SrPbF6 (R-3) | r2SCANh | computed direct band gap 5.571 eV
LiRhS2 (P-3m1), (10-10) surface, 12.4 Å film | HSE | computed direct band gap 1.147 eV
COSe (R3m, No. 160) | DFT-LDA | computed direct band gap 3.670 eV
orthorhombic Bi2Se3 (Pnma), +1.5% biaxial strain in the (001) plane | M06-HF (remark: doubtful: the step to a band edge, which was taken from another method's bands, may not hold here) | computed direct band gap 5.923 eV; vs lab value: unstrained Bi2Se3 (tetradymite, R-3m): band gap 0.27 eV (298 K)
BaCdOPo (P6_3mc, No. 186), +2.25% equibiaxial strain in (10-10) | DD-RSH-CAM (remark: doubtful: the k-mesh, or the interpolation on it, may be too coarse) | computed direct band gap 1.286 eV
GaNbO4 (I-4m2, No. 119), at the lattice parameters of AlNbO4 | DD-r2SCANH | computed direct band gap 4.247 eV
tetragonal BaTiO3 (P4mm, No. 99), uniaxial strain ∥ [110]: +1.2% | GW (G0W0 from PBE) | computed direct band gap 3.522 eV; vs lab value: unstrained BaTiO3 (tetragonal, P4mm): smallest direct gap 3.13 eV (single crystal, 298 K, from k^2 extrapolation, optical absorption edge)
Ag3AsO3 (R3c, No. 161) | DFT-LDA | computed direct band gap 2.016 eV
SiGe (Cm, No. 8) | SCAN | computed direct band gap 0.556 eV
In4GaB2P7 (Imm2, No. 44), +1% equibiaxial strain in (010) | HSE12 | computed direct band gap 1.287 eV | median optical transition energy 5.266 eV
InAl2P2Sb (100) (I-4m2, No. 119), t_film = 6.2 Å | GW (G0W0 from r2SCAN) | computed direct band gap 1.701 eV
In4GaScSb6 (Pmm2, No. 25) | r²SCAN | computed direct band gap 0.506 eV
Na4Ag2PSb (Amm2, No. 38) | MS1 | computed direct band gap 0.911 eV
ScYSe3 (P2_1/m, No. 11), at the lattice parameters of ScBiSe3 | optB88-vdW | computed direct band gap 1.229 eV
Cs2KCo3Se6 (C2/m, No. 12), +1.2% equibiaxial strain in (100) | GW (G0W0 from PBEsol) | computed direct band gap 0.941 eV
Ti2Sn2PtS10 (P-3m1, No. 164), at the lattice parameters of Zr2Sn2PtS10 | rVV10 | computed direct band gap 0.240 eV
Cd2HgO3 (Imm2) | HSE | computed direct band gap 0.334 eV
Pb6SSe4Te (P3m1, No. 156) | HSE | computed direct band gap 0.841 eV
Sr2MgSb2 (Cmc21) | GGA-PBEsol | computed direct band gap 1.008 eV
SrHfTeO6 (P312) | GGA-PBEsol | computed direct band gap 2.853 eV
trigonal Li2ZrF6 (10-11), t_film = 6.3 Å | DFT-LDA | computed direct band gap 6.665 eV
In5AlP5As (P3m1, No. 156), at the lattice parameters of Ga5AlP5As | HSE | computed direct band gap 1.919 eV
HfAuGa (F-43m, No. 216), +1% equibiaxial strain in (001) | GGA-PBEsol | computed direct band gap 0.787 eV
BeHg3S2Se2 (Fmm2), -2% biaxial strain in the (001) plane | r2SCANh | computed direct band gap 1.029 eV | elastic strain energy 3.922 meV per atom | direction-averaged in-plane stress σ_ip (positive for tension) -1.339 GPa
Ge6Se2Te3S (C2, No. 5), at the lattice parameters of Sn6Se2Te3S | sX-LDA | computed direct band gap 0.768 eV
LiAlO2 (P63/mmc), at 4 GPa | GGA-PBEsol | computed direct band gap 4.054 eV
černýite (Cu2CdSnS4), +1% axial strain along [100] at fixed cross-section | r2SCANh | computed direct band gap 1.012 eV; vs lab value: unstrained Cu2CdSnS4 (stannite, I-42m): band gap 1.29 eV (direct)
Zn4AsPN6 (Cm, No. 8), +2% equibiaxial strain in (010) | MVS | computed direct band gap 2.943 eV
InAlO3 (R3c, No. 161), -1% equibiaxial strain in (0001) | optB88-vdW | computed direct band gap 2.648 eV
In2SnS (I-42d, No. 122), (001) plane strained biaxially by +1.5%, remaining dimensions unchanged | mBJ (remark: doubtful: the gap is so narrow that the bands may be crossed or inverted) | computed direct band gap 0.049 eV
Al4BAs5 (I-4m2, No. 119) | mTASK | computed direct band gap 1.741 eV
CsAgTeCl6 (P312), (11-20) surface, 3.5 Å film | HISS (remark: doubtful: a missing or small moment may come from starting with too little spin, or none) | computed direct band gap 0.574 eV